| compound | symmetry | functional | remark | result |
|---|---|---|---|---|
| Cs3TcF7 | P4/mbm | r2SCAN | - | saturation magnetic polarisation Js 0.15 T |
| Dy2K3PrS6 | C2/m, #12 | r2SCAN+rVV10 | 4f levels left out | E above hull 5 meV atom⁻¹; density ρ 4.09 g/cm3 |
| Ti2AuGa3 | Imm2 | r2SCAN | - | L* (CIELAB colour) 75; CIE 1976 a* coordinate 0.00; b* 1; C* (CIELAB color) 1 |
| Cl6MgPb2 | P4_2/mnm, #136 | r2SCAN+rVV10 | - | hole effective mass in the ab plane 3.2 m₀; hole effective mass along the c axis 0.97 m₀ |
| CaO4Ru | I4_1/amd, #141 | r2SCAN | - | DOS effective mass md* of the conduction band 11 m₀; Nc at 300 K 9.4e+20 per cm³; energy separation to the next conduction band of the same spin 0.02 eV; mh* 4.8 m₀; valence band DOS mass 4.3 m₀; effective DOS Nv (T = 300 K) 2.2e+20 per cm³ |
| a-Mg0.9Sm0.1O1.05 in contact with Si3Ge | - | r2SCAN with hybrid band edges | a learned potential made the glass; this method failed its lab check; 4f levels left out | electron tunneling barrier 1.698 eV; hole tunneling barrier 3.036 eV |
| YPtCrO6 | P-31c | r2SCAN | - | resistivity–mean free path product along the worst axis 93.5 ×10⁻¹⁶ Ω m²; charge-current spin polarization Pj 100 % |
| Co6PdY12 | Im-3, #204 | r2SCAN | - | bulk modulus K 52 GPa |